Computed values

Formula; Symmetry; Method; Result
RuMnCaSrO₆; P2₁; r²SCAN+U; "log moment slope with log volume 0.82; hydrostatic bulk modulus 149 GPa"
Pd₃NdS₄; Pm-3n; r²SCAN; "unscreened plasma energy of free electrons 2.47 eV; lowest plasmon 18.94 eV; sunlight absorbed by an opaque piece 62 %; daylight through a 10 nm film 36 %; mean interband ε2 from 800 to 2500 nm 7.5"